Task: estimate the PBE result for L12 Ag3Mg (Pm-3m).
Answer: volume of the conventional unit cell (4 atoms) 72.05 Å³

Task: estimate the r2SCAN result for Ti₃Zn₅ (I4/mmm, #139).
Answer: volume of the conventional unit cell 240.0 Å³, number of formula units Z 2 and volume per atom 15.00 Å³

Q: What does SCAN give for CuLi₂Sb (Fm3̄m, #225)?
A: The volume of the conventional unit cell is 245.7 Å³, the number of formula units Z is 4 and the volume per atom is 15.36 Å³.

Task: estimate the PBEsol result for C₂N₄Ti₃V₃ (P3m1, #156).
Answer: volume of the conventional unit cell (Z = 1) 108.0 Å³